Sc2GaCu3O6 (space group C2/m); PBEsol (remark: doubtful: it relaxed to a cell whose proportions differ from the given one's by over 8%); volume 12 Å³/atom
hexagonal SnZnBa (space group No. 194); r2SCAN; rms displacement along one axis at 298 K (Ba) 0.111 Å; rms displacement along one axis at 298 K (Zn) 0.113 Å; rms displacement along one axis at 298 K (Sn) 0.104 Å
tetragonal Ga2Ti (space group No. 141); PBEsol+DMFT at 600 K with a fixed double counting; magnetic ions' share of the states at the poorer edge of the gap by DMFT, taken as 0 if there is no gap or a wide band sets it 0.00 %
Ca3Tl (space group Fm-3m), (111) surface, ending in half a plane of Ca over Ca and Ca; r2SCAN; work function 2.9 eV
triclinic RbO8F6 (space group No. 2); HSE06; sizes of the largest moments within atomic spheres (F) 0.48 μB; sizes of the largest moments within atomic spheres (O) 0.44 μB
hexagonal gallium mononitride, Ca–Mn complex (Ca_Ga–Mn_Ga); HSE06; transition level above valence band (+1/0) 0.85 eV; transition level below conduction band (+1/0) 2.35 eV; transition level above valence band (0/-1) 1.35 eV; transition level below conduction band (0/-1) 1.85 eV; transition level above valence band (-1/-2) 2.42 eV; transition level below conduction band (-1/-2) 0.77 eV
tetragonal AuCuRb2C4 (space group No. 123), 2/2 superlattice; r2SCAN; density 3.892 g/cm³; mean distance to the nearest neighbour 1.906 Å; lattice constant a 4.498 Å; lattice constant c 20.23 Å; mean distance from Au to its 2 nearest neighbours 1.978 Å; mean distance from Cu to its 2 nearest neighbours 1.834 Å
tetragonal Cd5TeS4 (space group No. 119); r2SCAN + spin-orbit coupling (remark: The undoped crystal's own electrons and holes change the coefficient by 10 μV/K or more up to 10¹⁸ per cm³ at 900 K, and the second set's often at heavier doping and lower temperature too. Those values hang on the gap, and on giving electrons and holes the same relaxation time. r2SCAN usually makes a gap too narrow. HSE06 gives these bands a gap of 1.21 eV); undoped Seebeck coefficient (600 K) -434 μV/K; undoped Seebeck coefficient (900 K) -277 μV/K
Immm V3B4(001) on P-4m2 AlInAs2(001) [zincblende (100)]; r2SCAN+rVV10 (remark: this method failed a lab check: work of separation); work of separation 2.34 J/m²
CsTmS2 (space group R-3m), at 300 K; r2SCAN+rVV10; lattice thermal conductivity (a) 4.8 W/(m K); lattice thermal conductivity (b) 4.8 W/(m K); lattice thermal conductivity (c) 3.1 W/(m K)
LaIr2Al9 (space group I41/amd); r2SCAN (remark: metallic, and in good metals electrons carry most of the heat); bulk over shear modulus 1.98; longitudinal sound speed 5.68 km/s; transverse sound speed 3.12 km/s; mean sound speed 3.48 km/s; Debye temperature 405 K; minimum lattice thermal conductivity 1.0 W/(m K)
orthorhombic AlY (space group No. 63); r2SCAN; percent change of axes for 1 percent of volume (a) 0.51; percent change of axes for 1 percent of volume (b) 0.24; percent change of axes for 1 percent of volume (c) 0.25